DFT results

Q: What does DFT (PBEsol) give for Mg2CdSc6In3 in C2/m, #12 (+2.4% biaxial strain in the (100) plane, other dimensions held)?
A: The minimum optical phonon frequency ω_min at the Γ point (imaginary modes negative) is 53.94 cm⁻¹.